First-principles data

- Hg₂As₃Br (No. 15): r2SCAN+rVV10 density 7.68 g/cm³, energy above competing phases -36 meV/atom, cohesive energy 2.23 eV/atom
- AcGaTeO₆ (No. 149): r²SCAN volume 14.0 Å³/atom